Calculated properties

According to PET-MAD-S 1.6+D3(BJ) (machine-learned potential), BeAt2 in C2/c has a cell volume V (12 atoms) of 429.8 Å³ and a volume per atom of 35.82 Å³.
At the r2SCAN+rVV10 level, Ag₃Au₃Ge₁₀P₁₂ in R3m shows a cell volume V (hexagonal axes, 84 atoms) of 1666 Å³.
At the r²SCAN level, Ba₂InOsO₆ in Fm3̄m shows a cell volume V of 558.8 Å³ and a number of atoms in the cell of 40.
According to r²SCAN, Ti₁₉Ge₂S₃₆ in P3̄m1 has a cell volume V of 1122 Å³ and a number of atoms in the cell of 57.
According to GGA-PBEsol, HfZrAg₂Sn₄ in P4mm has a cell volume V of 165.9 Å³ and a number of atoms in the cell of 8.
At the MACE-MPA-0 (machine-learned potential) level, Nb₅Sb₄ in I4/m shows a cell volume V (18 atoms) of 383.4 Å³.
According to HSE, SrGeOSe₂ in P2₁2₁2₁ has a cell volume V of 508.8 Å³ and a number of atoms in the cell of 20.
According to r²SCAN, TiTa₃Si₂ in Cmmm has a cell volume V (24 atoms) of 380.9 Å³.
According to GGA-PBE, K2MgTe2 in Ibam has a cell volume V (20 atoms) of 774.8 Å³.
According to PET-OMat-S (machine-learned potential), Al2SbAs in P-4m2 has a cell volume V of 107.1 Å³ and a number of atoms in the cell of 4.
At the r²SCAN level, TiWO₅ in Cmcm shows a cell volume V (Z = 4) of 357.8 Å³.
According to GAM, Y6Co4AgAu in I4/mmm (remark: doubtful) has a cell volume V (24 atoms) of 517.1 Å³ and a volume per atom of 21.55 Å³.
At the r²SCAN level, KAc₂RuO₅ in P4/mbm shows a cell volume V of 308.9 Å³ and a number of atoms in the cell of 18.
At the r2SCAN+rVV10 level, La₈Mg₂P₃S₆ in P3̄m1 shows a cell volume V (19 atoms) of 496.3 Å³ and a volume per atom of 26.12 Å³.
At the r²SCAN level, CrSBr in F4̄3m shows a cell volume V (48 atoms) of 1084 Å³.
At the vdW-DF-cx level, CaAg₂In in Fm3̄m shows a cell volume V (16 atoms) of 333.2 Å³.
According to r²SCAN, BaSrRu₂O₆ in P4/mmm has a cell volume V of 126.1 Å³ and a number of formula units Z of 1.
According to r²SCAN, Eu₃BiHf₄O₁₄ in R3̄m has a cell volume V (hexagonal axes) of 892.3 Å³ and a number of formula units Z of 3.
According to BEEF-vdW, CaCu5-type LaNi₅ in P6/mmm has a cell volume V of 88.44 Å³ and a number of formula units Z of 1.
According to LDA, Ag₂Al₂Se₃S in C2 has a cell volume V of 359.7 Å³ and a number of formula units Z of 2.
At the LAK level, Li₄SrP₂ in R3̄m shows a cell volume V (hexagonal axes, 21 atoms) of 374.9 Å³.
At the GGA-PBE level, Hf₂Pt₃Al₃ in P6₃/mmc shows a cell volume V (16 atoms) of 266.6 Å³ and a volume per atom of 16.66 Å³.
At the r²SCAN level, Sr₃Mg₇Au₄ in C2/m shows a cell volume V of 685.4 Å³ and a number of atoms in the cell of 28.
At the r²SCAN level, La₂NiRh₃Ge₄ in P4̄m2 shows a cell volume V of 183.9 Å³ and a number of formula units Z of 1.